[HSE] orthorhombic CoICl (space group Pna21): computed band-gap energy = 3.2 eV
[r²SCAN+rVV10] triclinic C14H30N4O10 (space group P-1): computed band-gap energy = 3.5 eV
[r²SCAN] tetragonal La2Ni4InSn3 (space group P-4m2): computed band-gap energy = 0.0 eV
[HSE] BaLa3Ti4O12 (space group P1): computed band-gap energy = 1.4 eV
[HSE] trigonal MnSe (space group P-3m1): computed band-gap energy = 2.8 eV [experiment: MnSe (NaCl type, Fm-3m): band gap = 2.5 eV]
[HSE06+D3(BJ)] monoclinic NbW2Mo2S10 (space group Cm), ultrathin sheet, 2 monolayers: computed band-gap energy = 0.0 eV
[HSE] tetragonal WPt4Ag3 (space group I4/mmm), in the unit cell of WPt4Cu3: computed band-gap energy = 0.0 eV
[HSE] trigonal K3Cd2PdF9 (space group P-3m1): computed band-gap energy = 3.7 eV
[HSE] HoNbO3 (space group Ima2) (remark: 4f levels left out): computed band-gap energy = 2.2 eV
[HSE] orthorhombic ZnHg2SSe2 (space group Cmc21): computed band-gap energy = 0.8 eV
[HISS] orthorhombic Al3B2As5 (space group Imm2), (100) facet, 5.6 Å slab: computed band-gap energy = 0.7 eV
[HSE] monoclinic RbMo2O2F9 (space group P2/c): computed band-gap energy = 5.5 eV
[HSE] CsNaMgO2 (space group C2/c): computed band-gap energy = 4.7 eV
[N12] BaCa2SrTaNbO9 (space group P3m1): computed band-gap energy = 3.3 eV
[HISS] tetragonal Ru2CoNiAl4 (space group I4/mmm): computed band-gap energy = 0.0 eV
[r²SCAN] monoclinic Y6Zn2S (space group P21/c): computed band-gap energy = 0.0 eV
[TASK] rhombohedral ordered Ti0.2Hf0.8 (space group R-3m), in the unit cell of TiTa4: computed band-gap energy = 0.0 eV
[GGA-PBEsol] LaSeO (space group Cmce): computed band-gap energy = 0.4 eV
[HSE] hexagonal CoCu2 (space group P-6m2), (11-20) facet, 7.4 Å slab: computed band-gap energy = 0.0 eV
[r²SCAN] orthorhombic YCuS2 (space group P212121): computed band-gap energy = 1.3 eV
[HSE] tetragonal Sr3GeO5 (space group P4/ncc): computed band-gap energy = 4.6 eV
[r²SCAN0] orthorhombic CBr2S4 (space group Pna21): computed band-gap energy = 3.6 eV
[r²SCAN] monoclinic Sr2MgIn2N4 (space group P21/c): computed band-gap energy = 0.2 eV
[HSE06+D3(BJ)] monoclinic C6H4BCl3N2Se (space group C2/m), under 3 GPa pressure: computed band-gap energy = 2.1 eV
[r²SCAN] Mg4PdHg2 (space group R-3m), on the lattice of Mg4PdZn2: computed band-gap energy = 0.0 eV
[r²SCAN] tetragonal CoPd4Cu (space group P4/mmm): computed band-gap energy = 0.0 eV
[HSE] tetragonal GaSn2Bi (space group I-42d): computed band-gap energy = 0.0 eV
[HSE] Si5C3 (space group P-4m2), at 6 GPa: computed band-gap energy = 0.0 eV
[HSE] rhombohedral Li2TiCl6 (space group R-3): computed band-gap energy = 3.4 eV
[r²SCAN] orthorhombic CaRhAs2 (space group Cmcm): computed band-gap energy = 0.0 eV
[HSE] monoclinic ordered Cs0.5Rb0.5KAuSb (space group Pm): computed band-gap energy = 1.6 eV
[HSE] monoclinic Y3Al2InN6 (space group C2/m), in the unit cell of Y3Sc2InN6: computed band-gap energy = 2.1 eV